DFT results

HSE06 gives C2H6ClNO4S2 [#14] a calculated E_g of 5.41 eV.
r²SCAN+U+rVV10 shifted to the HSE06 gap predicts that RbYVBr6 [#163] has a long-wavelength refractive index of 1.76, a high-frequency dielectric constant of 3.08, a n(589 nm) of 1.79, a birefringence in the long-wavelength limit of 0.022, a 589 nm birefringence of 0.026 and an Abbe number of 31.
r2SCAN predicts that HfTiCu [I4mm] has a bare Drude plasma energy of 3.35 eV, a lowest bare plasma energy over all polarisations of 2.73 eV, an energy of the lowest plasmon mode of 15.13 eV, a solar absorptance α_s (opaque) of 41 %, a visible light transmittance of a 10 nm film of 16 % and a spectral extent of optical hyperbolicity of 0.00 eV.
r2SCAN predicts that Y2Cu2O5 [#33] has a centroid of the Y-projected phonon DOS of 185 cm⁻¹, a centroid of the Cu-projected phonon DOS of 205 cm⁻¹ and a centroid of the O-projected phonon DOS of 410 cm⁻¹.
HSE06 gives MgMnBr4 [#10] a largest absolute integrated magnetization in any Mn atomic sphere of 4.56 μ_B.
SevenNet-0 (machine-learned potential) predicts that ScBiOS2 [Ima2] has a lowest q = 0 optical phonon frequency ν_opt (minus sign if imaginary) of -110.6 cm⁻¹.
r2SCAN predicts that WCrIr2 [#25] has a C44 of 133 GPa, a C55 of 139 GPa and a C66 of 158 GPa.
r2SCAN gives PtGa2TiO6 [P2/m] (no spin) a calculated E_g of 0.00 eV.
PBEsol predicts that RbHS [#36] (under 3 GPa) has a lowest q = 0 optical phonon frequency ν_opt (minus sign if imaginary) of 37.67 cm⁻¹, a one-third of the trace of the high-frequency dielectric tensor of 3.538 and a long-wavelength refractive index n_∞ averaged over polarisation directions of 1.881.
r²SCAN+U gives Ca2TiTaO6 [#11] a C11 of 263 GPa, a C12 of 93.2 GPa, a C13 of 129 GPa, a C22 of 349 GPa, a C23 of 98.6 GPa and a C33 of 277 GPa.
Boltzmann equation in r²SCAN, with Hf's mass set to 91.2 predicts that Cd3Hf2O7 [Cmc21] (temperature: 300, mass of: Hf, mass: 91.2) has an off-diagonal share of the phonon thermal conductivity at 300 K from r2SCAN Boltzmann transport with one atomic species assigned a different mass of 20.64 %, a four-phonon scattering fraction for heat-carrying modes at 300 K from the Boltzmann transport equation with r2SCAN and an altered atomic mass for one element of 21.8 %, a κ-weighted median phonon MFP at 300 K with mass substitution on one element (Boltzmann transport, r2SCAN meta-GGA) of 24.1 nm, a κ_ph,a (300 K, r2SCAN BTE, modified mass for one atomic species) of 2.42 W/(m·K), a κ_l,b (300 K, BTE, r2SCAN, mass substitution on one element) of 2.74 W/(m·K) and a c-axis lattice thermal conductivity at 300 K from the Boltzmann transport equation in r2SCAN with the atomic mass of one element altered of 2.75 W/(m·K).
HSE06 + spin-orbit coupling gives holes in Cu2HgSiS4 [Pmn21] a thermoelectric power (TEP) at 600 K with doping of 1e+18 per cubic centimetre of 674 μV K⁻¹, a thermoelectric power (TEP) at 600 K with doping of 1e+19 per cubic centimetre of 476 μV K⁻¹, a thermoelectric power (TEP) at 600 K with doping of 1e+20 per cubic centimetre of 286 μV K⁻¹ and a thermoelectric power (TEP) at 600 K with doping of 1e+21 per cubic centimetre of 128 μV K⁻¹.